DFT (r2SCAN) predicts that Si2N3H [Cmc21] has a formation energy per atom of -1.09 eV per atom.
DFT (PBE) gives NbWGe2Si2 [#65] a formation energy per atom of -0.23 eV per atom.
r2SCAN+U gives Ca2Co2O5 [#46] a formation energy per atom of -2.12 eV per atom.
DFT (r2SCAN) gives Ge2C [#141] a formation energy per atom of 0.63 eV per atom.
DFT (LDA) predicts that Sc2TcIn [#225] has a formation energy per atom of -0.36 eV per atom.
PET-MAD-S 1.6 (machine-learned potential) predicts that W2CSi [#187] has a formation energy per atom of -0.08 eV per atom.
DFT (r2SCAN) gives NaInPb6 [#187] a formation energy per atom of -0.06 eV per atom.
DFT (r2SCAN) gives LiPb2F5 [I41/a] a formation energy per atom of -2.61 eV per atom.
DFT (r2SCAN) gives AgIrF6 [#148] a formation energy per atom of -1.61 eV per atom.
DFT (r2SCAN) gives Li2Mn2Hg13O3 [#10] a formation energy per atom of -0.66 eV per atom.
r2SCAN+rVV10 predicts that aluminum antimonide has a formation energy per atom of -0.23 eV per atom. When it is measured, the formation enthalpy is -50.4 kJ/mol (zincblende, 298.15 K).
DFT (r2SCAN) predicts that Ag5Te2Br [#130] has a formation energy per atom of -0.16 eV per atom.